DFT results

Calculations on TiCo2NiSi5 (P3m1, trigonal) (-0.8% strain applied along the [11-20] axis) with GFN1-xTB (tight binding) yield a strain energy of 0.406 meV atom⁻¹ and a uniaxial tensile stress (negative in compression) of -1.110 GPa.